crystal	symmetry	functional	result
Fe2CoCu2Al4 intermetallic	I4/mmm	r2SCAN	conventional cell volume 212.8 Å³; number of atoms in the cell 18; volume per atom 11.82 Å³
Ni2AgSn intermetallic	P63/mmc	PBEsol	conventional cell volume 118.9 Å³; number of formula units Z 2
antifluorite K2Se	Fm-3m	r²SCAN0	conventional cell volume (Z = 4) 450.6 Å³
As3 Ga7 N2 P2	Cm	HSE06	conventional cell volume 512.9 Å³; number of atoms in the cell 28
molybdenum nitride (Mo2N)	P63/mmc	r2SCAN	conventional cell volume 72.12 Å³; number of atoms in the cell 6
Hg1 S3 Se2 Zn4	Imm2	HSE06	conventional cell volume 446.3 Å³; number of formula units Z 2; volume per atom 22.32 Å³
magnesium indium oxide (Mg10In2O13)	P-1	r2SCAN	conventional cell volume (Z = 1) 254.5 Å³
strontium copper nickel arsenide (Sr2CuNi3As4)	C222	SevenNet-l3i5 (machine-learned potential)	conventional cell volume 368.6 Å³; number of formula units Z 2